When cesium lead bromide [#140] is calculated with PET-MAD-S 1.6 (machine-learned potential), the unit-cell volume (Z = 4) is 812.9 Å³.
We ran PET-OMat-S (machine-learned potential) on hexagonal palladium monotelluride and found that its volume of the conventional unit cell (4 atoms) is 88.18 Å³ and its volume per atom is 22.04 Å³.
When ScPbIO6 [#149] is calculated with r2SCAN, the cell volume (9 atoms) is 131.9 Å³.
We ran PBEsol on CuCNS [P63mc] and found that its unit-cell volume is 132.4 Å³ and its number of atoms in the cell is 8.
When Rb3Cd2PdF9 [#164] is calculated with r2SCAN, the unit cell volume (Z = 1) is 252.8 Å³ and the volume per atom is 16.85 Å³.
We ran PET-OMat-S (machine-learned potential) on Ba2BiBr [#166] and found that its unit-cell volume (hexagonal axes, Z = 3) is 538.7 Å³.
When RbSF5 [#62] is calculated with r2SCAN, the cell volume is 460.0 Å³, the number of formula units Z is 4 and the volume per atom is 16.43 Å³.
We ran PET-MAD-S 1.6 (machine-learned potential) on ordered Hf0.5Zr0.5C [#123] and found that its unit cell volume is 51.33 Å³ and its number of atoms in the cell is 4.